Task: estimate the DFT-r2SCAN result for Na<sub>2</sub>Li<sub>4</sub>W<sub>3</sub>O<sub>12</sub> (space group P-1, triclinic).
Answer: ε(0) 4.8

Task: estimate the r2SCAN+rVV10 result for Na<sub>3</sub>TbBi<sub>2</sub>Se<sub>6</sub> (space group C2/m, monoclinic).
Answer: electron effective mass m<sub>n</sub>* (density of states) 1.2 m_0, effective DOS N<sub>c</sub> (T = 300 K) 3.3e+19 per cm³, energy separation to the next conduction band 0.67 eV, effective mass of holes 0.57 m_0, valence-band density-of-states effective mass 1.0 m_0 and valence band effective density of states N<sub>v</sub> at 300 K 2.5e+19 per cm³

Task: estimate the r2SCAN+rVV10 result for Mn2TeS6 (space group C2/m) (at 600 K).
Answer: lattice thermal conductivity along the a axis within a single 100 nm grain 1.6 W/(m·K), lattice contribution to the thermal conductivity along b within one grain of size 100 nm 6.0 W/(m·K) and lattice contribution to the thermal conductivity along c within one grain of size 100 nm 1.7 W/(m·K)

Q: What does HSE06 + spin-orbit coupling give for electrons in Cu2HgSnSe2S2 (space group C2)?
A: The 900 K Seebeck coefficient when doped to 1e+18 carriers per cubic centimeter is -226 uV/K, the 900 K Seebeck coefficient when doped to 1e+19 carriers per cubic centimeter is -167 uV/K and the 900 K Seebeck coefficient when doped to 1e+20 carriers per cubic centimeter is -80 uV/K.

Task: estimate the Meep, on r2SCAN+rVV10 with the gap of HSE06 result for stannite Cu<sub>2</sub>HgSiTe<sub>4</sub> (space group I-42m, tetragonal).
Answer: extinction ratio of the wire grid at 193 nm 24.4 dB and wire grid polarizer transmission (193 nm) 29 %

Q: What does DFT-r2SCAN give for a dilute Ni impurity in Zr<sub>3</sub>Ti<sub>2</sub>Ga<sub>3</sub> (space group P6<sub>3</sub>/mcm, hexagonal) (remark: it replaces Ga)?
A: The enthalpy of solution at saturation is 0.67 eV, the solute relaxation volume is -4.5 Å³ per solute atom and the solute magnetic moment is 0.3 Bohr magnetons.

Task: estimate the PBEsol+DMFT at 600 K with a fixed double counting result for YCo<sub>3</sub>GeB (space group P6/mmm, hexagonal).
Answer: magnetic-ion character at the poorer band edge in DMFT, set to 0 if gapless or if a wide band determines the gap 0.00 %

Q: What does DFT-r2SCAN give for SrMgAg<sub>4</sub> (space group F-43m, cubic)?
A: The volume-normalized absorption cross section of a small nanosphere in water (400–700 nm) is 34 μm²/μm³ and the volume-normalized absorption cross section of a small nanosphere in water (700–1350 nm) is 3.9 μm²/μm³.

Q: What does DFT-r2SCAN give for Al<sub>6</sub>Pb<sub>5</sub> (space group R-3c, rhombohedral)?
A: The formation energy from the elements is 0.29 eV atom⁻¹.

Task: estimate the DFT-r2SCAN result for Ca<sub>2</sub>Pd<sub>3</sub>ZnSn<sub>4</sub> (space group P-4m2, tetragonal).
Answer: 4d-projected electron count per Pd site in the occupied bands 9.4, centre of gravity of the occupied Pd 4d states with respect to the Fermi energy -3.36 eV, 3d-projected electron count per Zn site in the occupied bands 10, centre of gravity of the occupied Zn 3d states with respect to the Fermi energy -7.52 eV, 5s-projected electron count per Sn site in the occupied bands 1.5 and centre of gravity of the occupied Sn 5s states with respect to the Fermi energy -7.60 eV

Task: estimate the DFT-r2SCAN result for Pb<sub>2</sub>SnZnTe<sub>4</sub> (space group Pm, monoclinic).
Answer: min. optical phonon freq. at Γ (imag. as negative) 20.40 cm^-1, average high-frequency dielectric constant 9.979 and long-wavelength index of refraction (isotropic average) 3.159

Task: estimate the DFT-r2SCAN result for La<sub>2</sub>BiO<sub>2</sub> (space group I4/mmm, tetragonal) (remark: has imaginary modes).
Answer: most negative phonon frequency -29 cm^-1